DFT results

rVV10 run on WZrS2Se2 in P3m1, #156 finished: atomic volume = 22.0 A^3/atom